[HSE06] β-Si3N4, complex of Hf at the Si position and a vacant Si site (remark: the host may rearrange around Hf_Si–v_Si(-2); Hf_Si–v_Si can rearrange into a lower defect): metastable trap level Et − Ev (-2/-3) = 3.05 eV, metastable trap depth Ec − Et (-2/-3) = 2.72 eV